Calculated properties

CaSc₂Te₄ (Pnma) by r²SCAN → clamped-ion permittivity ε∞ computed with the r2SCAN functional 10.03